Computed values

K2Rb3AtO6 [C2/m] by r²SCAN → energy above hull (E_hull) 0.0 meV atom⁻¹, mass density 4.62 g/cm³, energy of formation including the spin-orbit interaction -1.186 eV/atom
Mg2AgCs3Br8 [P-3m1] by r²SCAN+rVV10 → energy above hull (E_hull) 59 meV atom⁻¹, cohesive energy per atom 3.16 eV/atom, mass density 3.94 g/cm³
SnRb2I2Br2 [I4/mmm] by r²SCAN+rVV10 → energy above hull (E_hull) 33 meV atom⁻¹, cohesive energy per atom 2.91 eV/atom, mass density 3.91 g/cm³, energy of formation including the spin-orbit interaction -1.332 eV/atom
Fr2NaMnH6 [P-3m1] by r²SCAN → energy above hull (E_hull) 4 meV atom⁻¹, mass density 4.51 g/cm³, energy of formation including the spin-orbit interaction -0.201 eV/atom
SrSnAs2O8 [P-3] by r²SCAN → energy above hull (E_hull) 56 meV atom⁻¹, cohesive energy per atom 4.66 eV/atom, mass density 4.85 g/cm³, energy of formation including the spin-orbit interaction -1.859 eV/atom
CdC4O4·2H2O [P21/c] by r²SCAN+rVV10 → energy above hull (E_hull) 207 meV atom⁻¹, cohesive energy per atom 4.78 eV/atom, mass density 2.95 g/cm³
Tl(NH3)2F [C2/c] by r²SCAN+rVV10 → energy above hull (E_hull) 33 meV atom⁻¹, cohesive energy per atom 3.33 eV/atom, mass density 4.11 g/cm³, energy of formation including the spin-orbit interaction -0.628 eV/atom
AlBa3As3 [Pnma] by r²SCAN+rVV10 → energy above hull (E_hull) 35 meV atom⁻¹, cohesive energy per atom 4.05 eV/atom, mass density 4.94 g/cm³; vs experiment: AlBa3As3 (orthorhombic, Cmce): density 4.87 g/cm³ (200 K, from X-ray cell)
InScAg2S4 [I-4] by r²SCAN → energy above hull (E_hull) 75 meV atom⁻¹, cohesive energy per atom 3.93 eV/atom, mass density 4.29 g/cm³
NpBr2Cl2 [Cmmm] by r²SCAN+rVV10 → energy above hull (E_hull) 23 meV atom⁻¹, cohesive energy per atom 3.97 eV/atom, mass density 4.91 g/cm³, energy of formation including the spin-orbit interaction -1.862 eV/atom
Cs5Br4F [I4] by r²SCAN+rVV10 → energy above hull (E_hull) 69 meV atom⁻¹, cohesive energy per atom 3.23 eV/atom, mass density 3.91 g/cm³
CoAgRb2O4 [Amm2] by r²SCAN+U → energy above hull (E_hull) 21 meV atom⁻¹, mass density 4.08 g/cm³
NpRbSbO6 [Imma] by r²SCAN+U → energy above hull (E_hull) 0.0 meV atom⁻¹, mass density 5.90 g/cm³
ZnInF5 [C2/c] by r²SCAN → energy above hull (E_hull) 62 meV atom⁻¹, cohesive energy per atom 3.83 eV/atom, mass density 4.68 g/cm³
C4H7N3O2 [P21/c] by r²SCAN+rVV10 → energy above hull (E_hull) 94 meV atom⁻¹, cohesive energy per atom 4.65 eV/atom, mass density 1.62 g/cm³
iridium diselenide [P-1] by r²SCAN+rVV10 → energy above hull (E_hull) 66 meV atom⁻¹, cohesive energy per atom 4.68 eV/atom, mass density 9.07 g/cm³, energy of formation including the spin-orbit interaction -0.347 eV/atom
ScCeI6 [P-31m] by r²SCAN+rVV10 → energy above hull (E_hull) 74 meV atom⁻¹, cohesive energy per atom 3.64 eV/atom, mass density 4.53 g/cm³, energy of formation including the spin-orbit interaction -1.459 eV/atom
MoVSe4 [P-6m2] by r²SCAN+rVV10 → energy above hull (E_hull) 3 meV atom⁻¹, cohesive energy per atom 4.43 eV/atom, mass density 6.22 g/cm³
BaAlRuO6 [P312] by r²SCAN → energy above hull (E_hull) 95 meV atom⁻¹, cohesive energy per atom 5.26 eV/atom, mass density 4.77 g/cm³
C10H12N4O5S2Zn [C2/c] by r²SCAN+rVV10 → energy above hull (E_hull) 168 meV atom⁻¹, cohesive energy per atom 4.74 eV/atom, mass density 1.91 g/cm³
CmHPo [P-6m2] by r²SCAN → energy above hull (E_hull) 0.0 meV atom⁻¹, cohesive energy per atom 3.81 eV/atom, mass density 11.52 g/cm³, total magnetic moment 0.00 μB per formula unit, energy of formation including the spin-orbit interaction -0.962 eV/atom
InErTl2I6 [R3] by r²SCAN+rVV10 (remark: 4f levels left out) → energy above hull (E_hull) 50 meV atom⁻¹, mass density 5.49 g/cm³, energy of formation including the spin-orbit interaction -0.944 eV/atom
PuBa2SbO6 [I4/m] by r²SCAN → energy above hull (E_hull) 19 meV atom⁻¹, cohesive energy per atom 5.49 eV/atom, mass density 7.77 g/cm³, energy of formation including the spin-orbit interaction -2.785 eV/atom
SrLa2Cr2O7 [I4/mmm] by r²SCAN+U → energy above hull (E_hull) 18 meV atom⁻¹, mass density 6.32 g/cm³